PBEsol gives the (010) face of GaIn2P2Sb (Cm) (8.4 Å thin film) a surface energy γ of 0.5 J m⁻².

PBEsol+DMFT predicts that Ru4CoAl5 (P4/mmm) (on the lattice of Cu4CoAl5) has a maximum long-time d-shell magnetic moment in the paramagnetic phase of 0.154 μ_B, a largest instantaneous d-shell magnetic moment of 1.387 μ_B and a quasiparticle mass enhancement of 1.216.

r²SCAN+rVV10 predicts that a-La0.38Nb0.34Hf0.28O1.98 (remark: a learned potential made the glass) has a Cahill–Pohl κ_min at room temperature of 0.80 W m-1 K-1, a high-temperature amorphous limit of thermal conductivity (Cahill–Pohl) of 0.88 W m-1 K-1, a P-wave velocity VP of 4.59 km/s and a S-wave velocity of 2.33 km/s.

HSE06 + spin-orbit coupling predicts that the Ge–MgS heterointerface, pseudomorphic on GaAs(110) has a valence band discontinuity ΔEv (positive if higher in the first layer) of 3.32 eV, a calculated Eg(first layer) of 0.711 eV and a calculated Eg(second layer) of 4.53 eV.

r2SCAN predicts that the (103) face of Zn3Ba2As2O2 (I4/mmm) (BaZn termination above As, from the bulk band edges) has a surface EA of 2.4 eV.

r²SCAN+rVV10 gives Zr(0001) [P63/mmc]/ScAs(100) [Fm-3m] a work per unit area to separate the interface into two free surfaces of 2.69 J m⁻², a minimum distance across the interface d_min of 2.81 Å and a contact potential difference V_CPD of 0.06 eV.

r2SCAN gives MgAl2O4 (Cmcm) (+1.5% uniaxial strain along [100]) a static k value of 15. Experiment gives unstrained MgAl2O4 (spinel) a static permittivity of 8.75 (ceramic, microwave frequency, sintered at 1460 C).

r²SCAN+U predicts that Mo7La7O30 (R-3) has a Nv at room temperature of 6.5e+20 per cm³, an E(VB) − E(VB−1) in the spin channel of the valence-band maximum of 0.25 eV and a separation of the valence-band edges of the two spin channels of 1.76 eV.

r2SCAN gives InSr (Fdd2) a width of the hyperbolic energy window of 0.00 eV, a chroma in the L*a*b* color space of 2, a color coordinate L* of 82, an a* (redness/greenness) of 0.00, a b* color value (+ yellow, − blue) of 2 and an integrated solar absorptance A_sol of an optically flat surface of 41 %.

PBEsol gives RuPt (P4/mmm) an electronic DOS in a window of about ±0.4 eV centered on the Fermi energy of 1.307 states/eV per atom, an arithmetic mean of the Voigt and Reuss shear moduli of 172.5 GPa, an E_VRH of 438.7 GPa, a maximum phonon frequency at Γ (simulation cell) of 212.6 1/cm, a Hill-averaged Poisson ratio of 0.272 and an isotropic aggregate VP of 5.622 km/s.

r2SCAN predicts that SnPd4Sr2Sb3 (P-4m2) has a CIELAB lightness L* of 78, a CIELAB a* of -1, a b* value of 37 and a chroma in the CIE L*a*b* colour space of 37.

HSE06 gives the (010) face of Sc2MnNiO6 (P21/c) (O termination above O and Sc, from the bulk band edges) a surface EA of 3.7 eV.

r²SCAN+rVV10 gives MnTeI (Pmmn) an I 5p PDOS per atom integrated over occupied states of 5.4 and an occupied I 5p band centre relative to EF of -2.86 eV.

r²SCAN+U+rVV10 predicts that KAgMoCl6 (P-31c) has a Mo-site Vzz of 13.9 ×10²¹ V/m², a molybdenum electric field gradient (EFG) asymmetry parameter of 0.00, an absolute value of the nuclear quadrupole coupling constant of molybdenum of 7.39 MHz, a highest pure quadrupole resonance frequency of molybdenum of 2.22 MHz, a Cl-site Vzz of 11.0 ×10²¹ V/m² and a chlorine electric field gradient (EFG) asymmetry parameter of 0.61.

r2SCAN gives Y3Si6N11 (P4bm) a Fröhlich polaron coupling constant for holes of 2.64, a h⁺ polaron binding energy of 187 meV, a polaron mass for holes of 2.9 mₑ and an effective LO phonon energy ħω_LO of 69 meV.

r²SCAN+U+rVV10 gives FeHg3O2F6 (R-3m) a relative change in magnetic moment per unit volumetric strain, (dM/M)/(dV/V) of 1.50 and a modulus of hydrostatic compression of 80.4 GPa.

r2SCAN predicts that Rb2Hf3OF12 (R-3m) has a phonon cutoff frequency of 694 1/cm, a frequency of the uppermost LO branch as q → 0 of 692 1/cm, a mean vibrational frequency of 277 1/cm, a Debye temperature ΘD based on the mean phonon frequency ⟨ω⟩ of 531 K, a widest phononic band gap of 101 1/cm and a zero-point energy (ZPE) of 51.4 meV/atom.

PBEsol predicts that ordered InP0.5As0.5 (P3m1) (-1.2% biaxial strain parallel to (0001)) has a lowest zone-center optical phonon frequency (negative if imaginary) of 34.97 1/cm.

r2SCAN gives Ca3C3Se (P1) (T = 600 K) a heat-carrier mean free path (median) of 6.7 nm, a median phonon group velocity (heat-carrying modes) of 3.7 km/s and a median phonon scattering time for heat-carrying modes of 1.7 ps.

PBEsol+DMFT at 600 K with a fixed double counting, paramagnetic gives MnCoB (Fmmm) (double counting: fixed, bands: pbesol, kelvin: 600) a charge gap of the paramagnetic DMFT solution of 0.0 eV, an effective mass enhancement from dynamical mean-field theory of 2.24, a γ_DMFT per f.u. of 29.7 mJ/(mol K²), a maximum persistent local magnetic moment along one axis in the paramagnetic state (DMFT) of 1.20 μ_B and a largest DMFT instantaneous on-site magnetic moment (z component) of 2.28 μ_B.

r2SCAN gives the (0001) face of GaTi3C2 MAX phase a surface energy γ of 2.2 J m⁻².

r²SCAN + spin-orbit coupling predicts that electrons in the conduction band of tetragonal HfSrO3 has a S at carrier concentration 1e+18 cm⁻³ and T = 300 K of -460 μV K⁻¹, a S at carrier concentration 1e+19 cm⁻³ and T = 300 K of -268 μV K⁻¹, a S at carrier concentration 1e+20 cm⁻³ and T = 300 K of -120 μV K⁻¹ and a S at carrier concentration 1e+21 cm⁻³ and T = 300 K of -44 μV K⁻¹.

r²SCAN+rVV10 gives CaOHI (C2/m) a ΔEf of -2.0 eV/atom.

r2SCAN gives SrScZn4 (P6/mmm) a Sr-site Vzz of -6.26 ×10²¹ V/m², a strontium electric field gradient (EFG) asymmetry parameter of 0.00, an absolute value of the nuclear quadrupole coupling constant of strontium of 46.2 MHz, a highest pure quadrupole resonance frequency of strontium of 7.70 MHz, a Sc-site Vzz of 0.96 ×10²¹ V/m² and a scandium electric field gradient (EFG) asymmetry parameter of 0.00.